Formula, Symmetry, Functional, Remark, Average electron effective mass [m₀]
Ga2Te2S3, C2/m, MGGAC, doubtful, 0.38
Na2TlOsBr8, P2/m, r2SCAN+rVV10, -, 0.79